{"formula": "GeSi7", "sg": "#121", "case": "Al dopant on a Si site (site 2 of 3), on 1 of 28 sublattice sites", "xc": "AM05", "remark": "doubtful: it includes the strain energy of another functional's geometry", "energy of substitution [eV]": 1.02}
{"formula": "CuNiFeKrS4", "sg": "P-1", "xc": "r2SCAN+rVV10", "calculated VBM–CBM gap [eV]": 0.00}
{"formula": "Ti4V2Ge3C3", "sg": "#15", "xc": "DFT (r2SCAN)", "V_zz(V) [×10²¹ V/m²]": -0.78, "(V_xx − V_yy)/V_zz at the V site": 0.81, "magnitude of C_Q(V) [MHz]": 0.978, "highest NQR transition frequency for V [MHz]": 0.195}
{"formula": "Pd3In7", "sg": "#229", "xc": "DFT (r2SCAN)", "per-axis rms displacement of Pd atoms from equilibrium at 298 K [angstrom]": 0.087, "per-axis rms displacement of In atoms from equilibrium at 298 K [angstrom]": 0.108}